crystal & space group & theory & result \\
\hline
cubic Zn$_{7}$Be$_{24}$SnTe$_{32}$ & P$\bar{4}$3m & r²SCANh & calculated band gap in the presence of spin-orbit coupling 1.40 eV; crystal density 5.18 g/cm^3; decomposition energy ΔE$_{d}$ (compound minus competing phases) 54 meV/atom \\
C15H17AgN2O2S & P-1 & r²SCAN+rVV10 & elastic tensor component C$_{44}$ 5.3 GPa; elastic tensor component C$_{55}$ 7.9 GPa; elastic tensor component C$_{66}$ 8.6 GPa; elastic tensor component C$_{14}$ 0.9 GPa; elastic tensor component C$_{15}$ -4.7 GPa; elastic tensor component C$_{16}$ -0.2 GPa \\
hexagonal Hf$_{4}$GeC$_{2}$P & P$\bar{6}$m2 & LAK & density of states N(E) averaged over approximately E$_{F}$ ± 0.2 eV 0.285 states/eV per atom \\
hexagonal Mg$_{2}$Pd$_{6}$Te & P$\bar{6}$2m & r2SCAN & ε″ (interband, 0.5 eV) 51; ε″ (interband, 0.75 eV) 42; ε″ (interband, 1 eV) 35; ε″ (interband, 1.25 eV) 48; ε″ (interband, 1.5 eV) 29; ε″ (interband, 2 eV) 18 \\